{"compound": "C6Si5Sn3", "space_group": "R3m", "method": "r²SCAN", "volume of the conventional unit cell (hexagonal axes) [Å³]": 624.1, "number of atoms in the cell": 42}